Mg2Rh (space group Pnma, No. 62) / r²SCAN / energy above the convex hull: 27 meV/atom / cohesive energy: 3.36 eV atom⁻¹ / DOS(E_F): 0.39 per eV per atom / bare Sommerfeld coefficient: 2.73 mJ/(mol K²) / ρ: 5.10 g/cm³
Hf2V4Cu3C3 (space group C2/c, No. 15) / r²SCAN / energy above the convex hull: 54 meV/atom / cohesive energy: 5.97 eV atom⁻¹ / DOS(E_F): 0.68 per eV per atom / bare Sommerfeld coefficient: 19.1 mJ/(mol K²) / ρ: 8.92 g/cm³ / formation enthalpy with spin-orbit coupling: -0.474 eV atom⁻¹
La5Ge2Te (space group I4/mcm) / r²SCAN / energy above the convex hull: 66 meV/atom / cohesive energy: 4.70 eV atom⁻¹ / DOS(E_F): 0.70 per eV per atom / bare Sommerfeld coefficient: 13.28 mJ/(mol K²) / ρ: 6.47 g/cm³ / formation enthalpy with spin-orbit coupling: -0.991 eV atom⁻¹
Ca2LaMn2O7 (space group Cmcm) / r²SCAN+U / energy above the convex hull: 3 meV/atom / DOS(E_F): 0.05 per eV per atom / bare Sommerfeld coefficient: 1.4 mJ/(mol K²) / ρ: 5.14 g/cm³
YScPdCu (space group F-43m, No. 216) / r²SCAN / energy above the convex hull: 56 meV/atom / cohesive energy: 4.58 eV atom⁻¹ / DOS(E_F): 0.69 per eV per atom / bare Sommerfeld coefficient: 6.52 mJ/(mol K²) / ρ: 6.52 g/cm³
Co5CuAl6 (space group Cmmm, No. 65) / r²SCAN / energy above the convex hull: 17 meV/atom / cohesive energy: 4.57 eV atom⁻¹ / DOS(E_F): 0.30 per eV per atom / bare Sommerfeld coefficient: 8.4 mJ/(mol K²) / ρ: 6.14 g/cm³
CaPdGa2Ge (space group Imm2, No. 44) / r²SCAN / energy above the convex hull: 33 meV/atom / cohesive energy: 3.75 eV atom⁻¹ / DOS(E_F): 0.29 per eV per atom / bare Sommerfeld coefficient: 3.45 mJ/(mol K²) / ρ: 6.33 g/cm³
Ti2W (space group P-3m1, No. 164) / r²SCAN / energy above the convex hull: 46 meV/atom / cohesive energy: 5.77 eV atom⁻¹ / DOS(E_F): 1.02 per eV per atom / bare Sommerfeld coefficient: 7.23 mJ/(mol K²) / ρ: 9.47 g/cm³ / formation enthalpy with spin-orbit coupling: 0.021 eV atom⁻¹
Ca2Ag3 (space group Cmce, No. 64) / r²SCAN / energy above the convex hull: 30 meV/atom / cohesive energy: 2.82 eV atom⁻¹ / DOS(E_F): 0.45 per eV per atom / bare Sommerfeld coefficient: 5.30 mJ/(mol K²) / ρ: 5.47 g/cm³
MgPd2Al9 (space group I41/amd, No. 141) / r²SCAN / energy above the convex hull: 85 meV/atom / cohesive energy: 3.79 eV atom⁻¹ / DOS(E_F): 0.25 per eV per atom / bare Sommerfeld coefficient: 7.2 mJ/(mol K²) / ρ: 3.96 g/cm³
Sr6PS2Br3 (space group C2/m, No. 12) / r²SCAN+rVV10 / energy above the convex hull: 51 meV/atom / cohesive energy: 4.15 eV atom⁻¹ / DOS(E_F): 0.36 per eV per atom / bare Sommerfeld coefficient: 10.2 mJ/(mol K²) / ρ: 4.09 g/cm³
YNi3Sn2 (space group P-62m) / r²SCAN / energy above the convex hull: 7 meV/atom / cohesive energy: 4.54 eV atom⁻¹ / DOS(E_F): 0.61 per eV per atom / bare Sommerfeld coefficient: 8.58 mJ/(mol K²) / ρ: 8.06 g/cm³ / formation enthalpy with spin-orbit coupling: -0.440 eV atom⁻¹
Gd2Ni3Si5 (space group Ibam) / r²SCAN / energy above the convex hull: 0.0 meV/atom / cohesive energy: 5.32 eV atom⁻¹ / DOS(E_F): 0.25 per eV per atom / bare Sommerfeld coefficient: 5.8 mJ/(mol K²) / ρ: 6.96 g/cm³
Mn3Si5 (space group P-4n2, No. 118) / r²SCAN / energy above the convex hull: 54 meV/atom / cohesive energy: 4.34 eV atom⁻¹ / DOS(E_F): 0.38 per eV per atom / bare Sommerfeld coefficient: 7.12 mJ/(mol K²) / ρ: 5.34 g/cm³
Ca2PtAu3Al4 (space group P-4m2) / r²SCAN / energy above the convex hull: 47 meV/atom / cohesive energy: 4.23 eV atom⁻¹ / DOS(E_F): 0.44 per eV per atom / bare Sommerfeld coefficient: 10.3 mJ/(mol K²) / ρ: 8.19 g/cm³ / formation enthalpy with spin-orbit coupling: -0.794 eV atom⁻¹
Ba6Rh2As (space group C2/m, No. 12) / r²SCAN+rVV10 / energy above the convex hull: 29 meV/atom / cohesive energy: 3.61 eV atom⁻¹ / DOS(E_F): 0.49 per eV per atom / bare Sommerfeld coefficient: 10.35 mJ/(mol K²) / ρ: 5.50 g/cm³
YCr2O6 (space group P-31m, No. 162) / r²SCAN+U / energy above the convex hull: 102 meV/atom / DOS(E_F): 0.28 per eV per atom / bare Sommerfeld coefficient: 6.03 mJ/(mol K²) / ρ: 4.72 g/cm³
Zr4Ta3 (space group P6/mmm, No. 191) / r²SCAN / energy above the convex hull: 118 meV/atom / cohesive energy: 6.55 eV atom⁻¹ / DOS(E_F): 1.29 per eV per atom / bare Sommerfeld coefficient: 21.28 mJ/(mol K²) / ρ: 10.26 g/cm³ / formation enthalpy with spin-orbit coupling: 0.111 eV atom⁻¹
Y3Te4 (space group Pbam, No. 55) / r²SCAN+rVV10 / energy above the convex hull: 25 meV/atom / cohesive energy: 4.95 eV atom⁻¹ / DOS(E_F): 0.26 per eV per atom / bare Sommerfeld coefficient: 4.34 mJ/(mol K²) / ρ: 5.51 g/cm³ / formation enthalpy with spin-orbit coupling: -1.647 eV atom⁻¹
CaSi (calcium monosilicide) (space group Pnma, No. 62) / r²SCAN / energy above the convex hull: 10 meV/atom / cohesive energy: 3.97 eV atom⁻¹ / DOS(E_F): 0.33 per eV per atom / bare Sommerfeld coefficient: 1.54 mJ/(mol K²) / ρ: 2.39 g/cm³ [experiment: CaSi (phase not stated): density 2.39 g/cm³ (orthorhombic)]
ZnGa2Sn (space group Cmcm, No. 63) / r²SCAN / energy above the convex hull: 155 meV/atom / cohesive energy: 2.45 eV atom⁻¹ / DOS(E_F): 0.31 per eV per atom / bare Sommerfeld coefficient: 2.92 mJ/(mol K²) / ρ: 6.76 g/cm³ / formation enthalpy with spin-orbit coupling: 0.157 eV atom⁻¹
Sc4Cu3Au (space group Pmmm, No. 47) / r²SCAN / energy above the convex hull: 12 meV/atom / cohesive energy: 4.32 eV atom⁻¹ / DOS(E_F): 0.64 per eV per atom / bare Sommerfeld coefficient: 12.00 mJ/(mol K²) / ρ: 6.69 g/cm³ / formation enthalpy with spin-orbit coupling: -0.427 eV atom⁻¹
Y2MgTe3 (space group R-3c, No. 167) / r²SCAN+rVV10 / energy above the convex hull: 111 meV/atom / cohesive energy: 4.32 eV atom⁻¹ / DOS(E_F): 0.38 per eV per atom / bare Sommerfeld coefficient: 5.34 mJ/(mol K²) / ρ: 5.54 g/cm³ / formation enthalpy with spin-orbit coupling: -1.305 eV atom⁻¹
Ni6Ge2Si (space group P-62m, No. 189) / r²SCAN / energy above the convex hull: 0.0 meV/atom / cohesive energy: 4.85 eV atom⁻¹ / DOS(E_F): 0.26 per eV per atom / bare Sommerfeld coefficient: 5.49 mJ/(mol K²) / ρ: 8.40 g/cm³